DFT results

| Formula | Symmetry | System | Method | Result |
|---|---|---|---|---|
| CaZnGa3 | I-4m2, tetragonal | - | DFT-r2SCAN | electrical resistivity at 300 K 13.0 uOhm cm |
| K3BAs2 | C2/c | holes | r2SCAN + SOC | S at carrier concentration 1e+18 cm⁻³ and T = 300 K 521 μV K⁻¹; S at carrier concentration 1e+19 cm⁻³ and T = 300 K 325 μV K⁻¹; S at carrier concentration 1e+20 cm⁻³ and T = 300 K 152 μV K⁻¹; S at carrier concentration 1e+21 cm⁻³ and T = 300 K 65 μV K⁻¹ |
| Ca9Al4 | I4/m, tetragonal | - | DFT-r2SCAN | fractional change in magnetic moment per fractional change in volume 0.88; bulk modulus 28.7 GPa |
| Ca2Ta2O7 | C2/m | O vacancy, site 4i at 0.43 0 0.71 | DFT-HSE06 | ε(2+/+) − E_v 3.22 eV; E_c − ε(2+/+) 3.03 eV; ε(+/0) − E_v 3.87 eV; E_c − ε(+/0) 2.38 eV; ε(0/-) − E_v 5.56 eV; E_c − ε(0/-) 0.69 eV |